{"compound": "HgSbAs", "space_group": "R3m, no. 160", "method": "r2SCAN+rVV10", "total spin moment per formula unit [μB]": 0.00}
{"compound": "SrLaMgRuO6", "space_group": "Pc", "method": "r²SCAN", "magnetic moment [μB per formula unit]": 0.00}
{"compound": "molybdenum vanadium sulfide (MoVS₄)", "space_group": "P6̄m2, no. 187", "method": "LAK", "net moment per formula unit [μB]": 0.95}
{"compound": "copper titanate (CuTiO₃)", "space_group": "P1̄, no. 2", "method": "r²SCAN", "total magnetic moment [μB per formula unit]": 0.00}
{"compound": "OsBe₂ intermetallic", "space_group": "I4/mmm, no. 139", "method": "PBE", "total spin moment per formula unit [μB]": 0.00}
{"compound": "lanthanum germanide (La₅Ge₄)", "space_group": "Pnma, no. 62", "method": "r²SCAN", "remark": "the magnetic order is undecided", "magnetic moment [μB/formula unit]": 0.9}
{"compound": "CuVO₂F₂", "space_group": "Cmcm, no. 63", "method": "r2SCAN+rVV10", "total spin moment per formula unit [μB]": 0.00}
{"compound": "Mo3Fe2", "space_group": "P4/mmm", "method": "LDA", "remark": "another spin order may be lower", "net moment [μB per formula unit]": 3.33}